VMnIrNi (Pmmm, orthorhombic); DFT-PBEsol (remark: doubtful); total magnetic moment: 1.28 μB/formula unit
KMn4SbO7 (Cmc21, orthorhombic); DFT-r2SCAN; total spin moment: 0.00 μB per formula unit
TiNbO4 (I-4m2, tetragonal); DFT-PBE; net moment per formula unit: 0.72 μB
BaAu (Pm-3m, cubic); DFT-PBE; net magnetic moment per formula unit: 0.00 μB
CuVSeTe (Pmm2, orthorhombic); rev-vdW-DF2; net magnetic moment: 0.00 μB per formula unit
SrMg2H6 (P4/mmm, tetragonal); DFT-r2SCAN; total magnetic moment: 0.00 μB per formula unit
Hf2N (dihafnium nitride) (P-3m1, trigonal); DFT-r2SCAN; total magnetic moment per formula unit: 0.00 μB
cubic perovskite calcium ruthenium trioxide; DFT-r2SCAN (remark: doubtful; another spin order may be lower); net magnetic moment: 2.07 μB/formula unit
Y2WMnSi2C (Cm); DFT-r2SCAN; magnetic moment: 0.00 μB per formula unit
MnCo3Al4 (P4/mmm, tetragonal); WC; magnetic moment: 1.84 μB per formula unit
Li2Sn(OH)6 (lithium hexahydroxostannate) (P-31m, trigonal); DFT-r2SCAN; magnetic moment: 0.00 μB per formula unit
PdSn2O6 (P42/mnm); DFT-r2SCAN; net magnetic moment per formula unit: 0.00 μB
Tl4Te3S8 (R-3m, rhombohedral); DFT-PBE; magnetic moment per formula unit: 0.00 μB
Mg15HgGa8P8N32 (P1); r2SCANh; magnetic moment per formula unit: 0.00 μB
C3H3N3Cl4 (C2, monoclinic); r2SCAN+rVV10; magnetic moment: 0.00 μB/formula unit
CsLiWO4 (cesium lithium tungstate) (I-4, tetragonal); DFT-r2SCAN; net magnetic moment: 0.00 μB/formula unit
NaTmS2O8 (P21/m, monoclinic); HISS (remark: other calculations of this phase find no net moment); magnetic moment: 2.00 μB per formula unit
Rb16Hg7NiF32 (Pmmm, orthorhombic); r2SCAN0 (remark: the magnetic order is undecided); total magnetic moment per formula unit: 2.00 μB
Zr3B4S (P63/mmc, hexagonal); DFT-r2SCAN; net moment: 0.00 μB/formula unit
SrMgAl (Imm2, orthorhombic); DFT-r2SCAN; magnetic moment: 0.16 μB per formula unit
SmTlSe2 (R-3m, rhombohedral); DFT-r2SCAN (remark: other calculations of this phase find no net moment); magnetic moment: 5.08 μB per formula unit
Cs2RhTlH6 (Fm-3m); r2SCAN+rVV10; magnetic moment: 0.00 μB per formula unit
Ti4NbTe8 (C2/m, monoclinic); r2SCAN+rVV10 (remark: the magnetic order is undecided); magnetic moment: 2.93 μB/formula unit
NdOI (P4/nmm, tetragonal); LDA (VWN) (remark: other calculations of this phase find no net moment); magnetic moment: 3.0 μB/formula unit
TiFe4In (F-43m, cubic); DFT-r2SCAN (remark: doubtful); total magnetic moment: 7.69 μB per formula unit
BeRh2O4 (Pnma, orthorhombic); DFT-r2SCAN; magnetic moment: 0.00 μB per formula unit
Mg2CoBiO6 (Cmcm, orthorhombic); DFT-r2SCAN; magnetic moment per formula unit: 0.00 μB
Na3La2CeS6 (C2/m, monoclinic); r2SCAN+rVV10; magnetic moment: 1.00 μB/formula unit
MgBeH4 (Pnma, orthorhombic); DFT-r2SCAN; magnetic moment: 0.00 μB per formula unit
RuCo2Ni (P3m1, trigonal); DFT-r2SCAN (remark: another spin order may be lower); net moment: 4.10 μB per formula unit
ScTiGe4 (Amm2); DFT-r2SCAN; net magnetic moment: 0.00 μB/formula unit
VPt3Se8 (P-3m1, trigonal); PBE+D3(BJ) (remark: another spin order may be lower); magnetic moment: 1.66 μB/formula unit